formula & symmetry & functional & average Bader charge of Ca [e] & average Bader charge of S [e] & average Bader charge of Br [e] \\
\hline
Ca7SBr12 & R-3 & r2SCAN+rVV10 & 1.55 & -1.53 & -0.78 \\